HSE06 gives LiBrF6 (C2/m) a calculated monolayer bandgap E_g of 4.91 eV.
HSE06 gives germanium diselenide (GeSe2) (P2_1/c) a calculated monolayer bandgap E_g of 2.79 eV.
HSE06 gives C14H11O4Rb (C2/c) a calculated monolayer bandgap E_g of 4.53 eV.
HSE06 gives MgCd2Cl6 (C2/m) a calculated monolayer bandgap E_g of 5.64 eV.
HSE06 predicts that CeCdBr6 (C2/m) has a calculated monolayer bandgap E_g of 2.32 eV.
HSE06 gives Bi2O2IBr (P4mm) a calculated monolayer bandgap E_g of 2.33 eV.
HSE06 predicts that In2HfI4Cl2 (C2/m) has a calculated monolayer bandgap E_g of 2.67 eV.
HSE06 predicts that Sn3VBr8 (R-3m) has a calculated monolayer bandgap E_g of 2.72 eV.
r2SCAN+rVV10 predicts that Co2Se2BrCl (Pmm2) has a calculated monolayer bandgap E_g of 0.00 eV.
r2SCAN+rVV10 predicts that BaSrIrGa (R3m) has a calculated monolayer bandgap E_g of 0.00 eV.
HSE06 gives Pt2TeS6 (P-31m) a calculated monolayer bandgap E_g of 1.27 eV.
HSE06 predicts that YSeCl (Pmmn) has a calculated monolayer bandgap E_g of 3.27 eV.